When MnGaP2O8 in C2, #5 (cell parameters taken from AlGaP2O8) is calculated with HSE06, the lowest optical-branch frequency at the BZ center (negative for an imaginary mode) is 56.85 cm^-1.